Simulation summary

According to r2SCAN+rVV10, ordered Sn0.75Ge0.25O2 [Immm, No. 71] has a calculated lowest direct band-gap energy E_dir of 1.764 eV. At the DFT (r2SCAN) level, Cu3Ni4ZrO12 [Im-3] shows a magnetic Curie temperature of 407 K, a MFA critical temperature Tc of 611 K, a paramagnetic Curie–Weiss temperature of 611 K and a magnon band width of 508 meV. At the r2SCAN shifted to the HSE06 gap level, LuMg2MnH8 [P-3m1, No. 164] shows a calculated onset energy in excess of the band gap Eg of 0.61 eV, a direct absorption edge (α = 10 μm⁻¹) of 3.57 eV, an α_dir(589 nm) of 0.00 per μm and an ideal solar cell efficiency η (thickness L = 0.5 μm, direct absorption) of 3.1 %. According to DFT (r2SCAN), pyrochlore Pr2Sn2O7 has a bulk modulus of 178 GPa. According to PET-OMat-S+D3(BJ) (machine-learned potential), CuTlI4 [I-4, No. 82] has a formation energy per atom of -0.51 eV per atom. According to r2SCAN+rVV10, PtSeS [P3m1, No. 156] has a cell volume per atom of 19.8 Å^3/atom. At the DFT (r2SCAN) level, Sc4RhPd2In [R-3m] shows a bulk modulus of 111 GPa. According to DFT (r2SCAN), Sr2FeCrAsO3 [P4/nmm] has a hole effective mass in the ab plane of 0.76 m₀. According to r2SCAN+U, Ni3Se4O10Cl2 [C2/m] has an average Bader volume of Ni of 9.4 Å^3, an average Bader volume of Se of 15.6 Å^3, an average Bader volume of Cl of 24.9 Å^3 and an average Bader volume of O of 13.8 Å^3. According to r2SCAN+rVV10, GeSb2Te4 [R3m] (+1% uniaxial strain along [11-20]) has a strain energy of 0.587 meV per atom and a tension-positive uniaxial stress of 0.595 GPa. According to DFT (r2SCAN), ScHf3Fe4 [R-3m, No. 166] has a single-crystal elastic constant C11 of 296 GPa, a single-crystal elastic constant C12 of 101 GPa, a single-crystal elastic constant C13 of 118 GPa, a single-crystal elastic constant C33 of 279 GPa, a single-crystal elastic constant C44 of 114 GPa and a single-crystal elastic constant C14 of 25.1 GPa. According to r2SCAN with the gap of HSE06, with independent particles, Rb2YScS4 [R-3m] has an extinction coefficient k of the film at 193 nm of 0.99 and a film n at 193 nm of 2.10. At the r2SCAN+rVV10 level, CsAg3VS4 [P-43m, No. 215] shows a magnetization M of 0.00 μB per atom. At the r2SCAN+rVV10 level, La2NiRhBi4 [P-4m2, No. 115] shows an EFG Vzz (La) of -3.55 ×10²¹ V/m², a η of the EFG at La of 0.55, a magnitude of the La quadrupole coupling constant of 17.7 MHz, a highest pure quadrupole resonance frequency of lanthanum of 3.67 MHz, an EFG Vzz (Ni) of 2.02 ×10²¹ V/m² and a η of the EFG at Ni of 0.00. According to DFT (r2SCAN), a random alloy of Au0.746Al0.254 [Fm-3m] (remark: The cell didn't keep the structure that is given, since its atoms lie 0.47 Å (rms) from their sites, so its values are those of a distorted form) has a mixing enthalpy ΔH_mix of -196.9 meV per atom, an Ω (regular solution model) of -1.039 eV per shared site, a calculated density of 14.73 g/cc and a volume expansion relative to Vegard's rule of 1.5 %. According to DFT (r2SCAN), GdY2Mg3Pd2Ag [Amm2, No. 38] has a formation energy per atom of -0.54 eV per atom. According to DFT (r2SCAN), Fe3NiSi [P2_13, No. 198] has an ωp,min over all directions of 2.76 eV, a largest principal value of the plasma frequency tensor of 2.76 eV, a Drude plasma frequency for E ∥ a of 2.76 eV, an ωp (E ∥ b) of 2.76 eV, a plasma frequency ωp along c of 2.76 eV and an RMS Fermi velocity vF,rms of 2.19 10⁵ m/s. At the r2SCAN+rVV10 level, PbZrO3 [R-3, No. 148] (at 300 K) shows a frequency below which phonons contribute 50% of κL of 37 cm⁻¹ and a frequency below which phonons contribute 90% of κL of 166 cm⁻¹. According to DFT (r2SCAN), Er3NiGaS7 [P6_3, No. 173] has a bulk modulus of 70 GPa. At the r2SCAN+rVV10 level, Cu2WS4 (2L) shows a layer-breathing force constant per unit area (Kz) of 53.9 GPa/nm, a shear stiffness Ks of 24.4 GPa/nm and a vertical distance between the layers' facing surface atoms of 2.505 Å. At the DFT (r2SCAN) level, KPd2P2 [C2/m, No. 12] shows an unscreened free-electron (Drude) plasma energy of 3.46 eV, a smallest principal Drude plasma energy ħω_p of 0.51 eV, a lowest plasmon frequency of 13.86 eV, an onset of interband transitions of 0.69 eV, a solar absorptance at zero transmittance of 63 % and a daylight transmission at 10 nm thickness of 34 %. At the DFT (r2SCAN) level, Ho5Ir3 [P6_3/mcm, No. 193] shows a L* of 78, an a* of 4, a b* of 1 and a CIE 1976 a,b chroma of 4. According to r2SCAN with spin–orbit coupling, paraelectric SbSI has a spin-orbit-induced spin splitting in the valence band of 0.00 meV, a k-linear spin-splitting coefficient of the valence band of 0.00 eV Å, a magnitude of the conduction-band spin splitting of 0.00 meV and a coefficient α of the linear-in-k spin splitting in the conduction band of 0.00 eV Å. At the DFT (r2SCAN) level, PtU2S4 [Fdd2, No. 43] shows a hole eff. mass (c direction) of 1.9 m₀, a b-axis hole effective mass of 3.2 m₀ and an a-axis hole effective mass of 11 m₀.